DFT results

PBEsol predicts that SnNbSr$_2$O$_6$ (space group No. 123) has a unit cell volume of 138.6 Å³ and a number of atoms in the cell of 10.
r2SCAN gives V$_3$Sr$_5$O$_{13}$ (space group No. 176) a volume of the unit cell of 652.3 Å³ and a number of formula units Z of 2.
r2SCAN+rVV10 predicts that C$_{18}$H$_{11}$IN$_2$O (space group No. 2) has a volume of the unit cell of 684.4 Å³ and a number of atoms in the cell of 66.
PET-OMat-S (machine-learned potential) gives Ta2S5 (space group C2/c) a cell volume (Z = 4) of 683.9 Å³.
r2SCAN+rVV10 predicts that MoBi$_2$O$_6$ (space group No. 29) has a unit cell volume (Z = 4) of 484.6 Å³.
r2SCAN predicts that NiZrC (space group No. 189) has a unit cell volume (Z = 3) of 102.9 Å³.
SevenNet-l3i5 (machine-learned potential) gives TiNaCs$_2$F$_6$ (space group No. 225) a volume of the conventional unit cell (Z = 4) of 705.2 Å³ and a volume per atom of 17.63 Å³.
r2SCAN+D3(BJ)-ATM predicts that Bi$_2$HfBaO$_8$ (space group No. 12) has a unit cell volume (24 atoms) of 377.3 Å³.